Computed values

crystal & symmetry & system & theory & result \\
\hline
PtFe2 & I41/amd & - & r2SCAN+DMFT at 600 K with a fixed double counting & smaller of the magnetic-ion shares of the valence and conduction band edge states in DMFT, taken as 0 when no gap exists or a wide band sets it 0.00 %; site-averaged persistent magnetic moment μ_Fe in DMFT 2.13 μ_B \\
AlInN2 & Pmc21 & N_{Al} center & r2SCAN with HSE06 band edges & number of unpaired electrons (q = +2) 0.00; number of unpaired electrons (q = +1) 1; number of unpaired electrons (q = 0) 0.00; number of unpaired electrons (q = -2) 0.00 \\